First-principles data

ordered Pd<sub>7</sub>In<sub>0.5</sub>Ga<sub>0.5</sub> (space group #123) was studied in r²SCAN, where its convex hull distance ΔE<sub>hull</sub> equals 17 meV per atom, its crystal binding energy relative to isolated atoms equals 4.16 eV/atom, its density of states at the Fermi level equals 1.03 per eV per atom, its bare Sommerfeld coefficient equals 19.36 mJ/(mol K²) and its theoretical density equals 11.51 g cm⁻³.